Computed values

crystal & space group & method & result \\
\hline
B2AlP3 & P3m1, trigonal & DFT (PBEsol) & cell volume 169.8 Å³; number of atoms in the cell 12 \\
K2NaBr3 & Immm, orthorhombic & r2SCAN meta-GGA & volume of the conventional unit cell 394.0 Å³; number of formula units Z 2 \\
WReS4 & P2_1/m, monoclinic & DFT-LDA & unit-cell volume 204.1 Å³; number of formula units Z 2 \\
ScGe2GaSe5 & P3m1 & r2SCAN+rVV10 & unit-cell volume 211.1 Å³; number of atoms in the cell 9; volume per atom 23.45 Å³ \\
YScZn3 & C2/m, monoclinic & r2SCAN meta-GGA & unit cell volume (20 atoms) 391.2 Å³; volume per atom 19.56 Å³ \\
ZrTaN2 & P4/mmm & r2SCAN meta-GGA & conventional cell volume (4 atoms) 45.12 Å³ \\
InGaBP3 & P3m1, trigonal & PET-OMat-S+D3(BJ) (machine-learned potential) & unit cell volume 112.6 Å³; number of formula units Z 1 \\
Sm2SbSi6N11 & P4bm & r2SCAN meta-GGA & unit cell volume (Z = 2) 490.4 Å³; volume per atom 12.26 Å³ \\
MgBePb4S6 & Cm, monoclinic & DFT (PBEsol) & unit-cell volume 572.0 Å³; number of atoms in the cell 24 \\
Ba2AuP & R3m & MACE-MPA-0 (machine-learned potential) & unit cell volume (hexagonal axes, Z = 3) 445.5 Å³ \\
MoWTi2Si2Ge6 & C2, monoclinic & HSE06 hybrid DFT & cell volume 358.1 Å³; number of formula units Z 2 \\
BaZrSe2S & P4/mmm, tetragonal & r2SCAN+rVV10 & volume of the unit cell (Z = 1) 137.8 Å³; volume per atom 27.56 Å³ \\